Computed values

Task: estimate the r²SCAN+rVV10 shifted to the HSE06 gap result for I-AuBr.
Answer: calculated onset above band gap 0.07 eV, onset of direct absorption at 10 per μm 3.50 eV, direct absorption at 589 nm 0.00 per μm and efficiency of an ideal solar cell 0.5 μm thick by direct absorption 11.2 %

Task: estimate the r²SCAN+U result for Rb2PbNpBr8 (P2/m).
Answer: energy above hull 78 meV/atom and density 4.18 g/cm³

Task: estimate the r²SCAN+rVV10 result for MoTe3 (molybdenum telluride) (P2_1/c).
Answer: hole mass (at 2° from c) 1.4 m_e, hole mass (along b) 2.1 m_e and hole mass (at 2° from the normal to the bc plane) 12 m_e

Task: estimate the PBEsol on HSE06 bands + SOC result for holes in quartz-type GeO2 (remark: At their thermal speed the carriers would travel less than 0.5 nm between collisions, so transport in bands, which the calculation assumes, doesn't hold).
Answer: density of states mass of all valleys at 300 K 24 m_e, effective density of states at 300 K 290 ×10¹⁹ per cm³, modelled Seebeck coefficient at 1e18 per cm3 at 300 K 820 μV/K, modelled highest power factor at 300 K 4.5 μW/(cm K²), electronic permittivity 2.80 and static permittivity 6.0

Q: What does HSE06 + SOC give for electrons in Cl1 O4 Sb3 (P2/c)?
A: The Seebeck coefficient at 300 K (doping 1e+18 per cm³) is -578 μV/K, the Seebeck coefficient at 300 K (doping 1e+19 per cm³) is -380 μV/K, the Seebeck coefficient at 300 K (doping 1e+20 per cm³) is -192 μV/K and the Seebeck coefficient at 300 K (doping 1e+21 per cm³) is -74 μV/K.

Task: estimate the r²SCAN+rVV10 result for Ru3V2O10 (P42/mnm).
Answer: calculated band gap 0.00 eV

Q: What does r²SCAN+U shifted to the HSE06 gap give for MgNi4CoO8 (magnesium nickel cobalt oxide) (P-1)?
A: The calculated onset above band gap is 0.44 eV, the onset of direct absorption at 10 per μm is 2.89 eV, the direct absorption at 589 nm is 0.00 per μm and the efficiency of an ideal solar cell 0.5 μm thick by direct absorption is 9.3 %.

Task: estimate the r²SCAN+U result for the (101) surface of FeSnF4 (P-1) (ending in F over Fe, from the bulk band edges).
Answer: surface ionization energy 5.35 eV

Q: What does r²SCAN with HSE06 band edges give for a fluorine-on-sulfur antisite in F4 La2 S2 Sr1 (I4/mmm) (in the growth environment that most promotes this defect) (remark: further charges may be stable)?
A: The formation energy with Fermi level at valence band top (charge +1) is -2.00 eV and the formation energy with Fermi level at valence band top (charge 0) is 0.70 eV.

Task: estimate the r²SCAN + SOC result for holes in YAG (Y3Al5O12).
Answer: Seebeck coefficient at 600 K (doping 1e+18 per cm³) 778 μV/K, Seebeck coefficient at 600 K (doping 1e+19 per cm³) 579 μV/K, Seebeck coefficient at 600 K (doping 1e+20 per cm³) 382 μV/K and Seebeck coefficient at 600 K (doping 1e+21 per cm³) 190 μV/K

Q: What does optB86b-vdW give for Cd substituting for Mn in VCr2Mn (I4/mmm) (1 in 8)?
A: The density of states within about 0.4 eV of the Fermi level is 0.873 states/eV per atom.

Task: estimate the r²SCAN+rVV10 result for Rh(001) on ZnTiO3(0001) (ilmenite structure) (remark: this method failed a lab check: a work of adhesion's change between two substrates).
Answer: work of separation 1.41 J/m², work of adhesion (at most twice the metal's surface energy) 1.41 J/m² and contact angle 123 degrees

Task: estimate the r2SCAN result for ZrIr6Si4 (P-6m2).
Answer: mean Bader charge (Zr) 1.91 e, mean Bader charge (Ir) -1.21 e and mean Bader charge (Si) 1.33 e

Task: estimate the r2SCAN result for La2PtZn3Ge4 (lanthanum platinum zinc germanide) (P-4m2).
Answer: unscreened plasma energy of free electrons 3.95 eV, least unscreened plasma energy over polarisations 2.06 eV, lowest plasmon 14.37 eV, plasmonic quality −ε1/ε2 at 633 nm 0.17, sunlight absorbed by an opaque piece 39 % and daylight through a 10 nm film 20 %

Q: What does r2SCAN give for intermetallic Ca3AuSn3 (C2/m)?
A: The volume is 27.6 Å³ per atom.

Q: What does r²SCAN+D3(BJ) give for CaMgCu2P2 (calcium magnesium copper phosphide) (P-3m1) (remark: doubtful: it includes the strain energy of another functional's geometry)?
A: The energy of formation is -0.76 eV per atom.

Q: What does r²SCAN with HSE06 band edges give for an oxygen interstitial in Mg3 O6 Te1 (R-3)?
A: The zero phonon line (hole capture at charge -2) is 3.01 eV, the relaxation energy (hole capture at charge -2) is 1.25 eV, the mean phonon energy (hole capture at charge -2) is 42 meV, the lower bound on the Huang Rhys factor (hole capture at charge -2) is 30.0, the classical barrier to nonradiative capture (hole capture at charge -2) is 0.62 eV and the emission peak if radiative (hole capture at charge -2) is 1.76 eV.

Task: estimate the r²SCAN with HSE06 band edges result for Al on Ge's site in 4H-Ge (P63/mmc) (site 4e at 0 0 0.09, in the growth that favours it most).
Answer: formation energy with Fermi level at valence band top (charge 0) 0.22 eV and formation energy with Fermi level at valence band top (charge -1) 0.24 eV

Task: estimate the r2SCAN result for Ba2GdAmO6 (barium gadolinium americium oxide) (Fm-3m).
Answer: quadrupole coupling size (Gd) 0.427 MHz, highest NQR line (Gd) 0.213 MHz, field gradient Vzz (O) 1.60 ×10²¹ V/m², field gradient's asymmetry (O) 0.00, quadrupole coupling size (O) 0.990 MHz and highest NQR line (O) 0.297 MHz

Q: What does r2SCAN give for TlYbS2 (thallium ytterbium sulfide) (R-3m) (absolute temperature 300 K)?
A: The median speed (heat carriers along the best direction) is 1.3 km/s and the median lifetime (heat carriers along the best direction) is 6.2 ps.

Task: estimate the SOGGA result for Ta3CrAl2C2 (P3m1) (+3% biaxial strain in the (0001) plane, other dimensions held).
Answer: density of states within about 0.2 eV of the Fermi level 0.483 states/eV per atom, energy relative to the unstrained cell 33.28 meV/atom and mean in-plane stress, positive in tension 12.29 GPa

Q: What does r²SCAN+rVV10 give for the AlAs(111)A [F-43m]/Ag2BaGeS4(100) [I-42m] interface?
A: The work of separation is 0.88 J/m², the shortest distance across is 2.29 Å and the interface dipole is 0.39 eV.

Q: What does LDA give for ordered Hg0.5Zn0.5SnSb2 (I-4)?
A: The lowest optical phonon at the zone centre (negative if imaginary) is 31.82 cm⁻¹.

Q: What does r2SCAN give for HfMo6P4 (hafnium molybdenum phosphide) (P-6m2)?
A: The lattice constant a is 7.584 Å, the lattice constant c is 3.255 Å, the density is 8.994 g/cm³, the mean distance to the nearest neighbour is 2.491 Å, the shortest distance from Mo to its first shell of neighbours is 2.427 Å and the longest distance from Mo to its first shell of neighbours is 2.899 Å.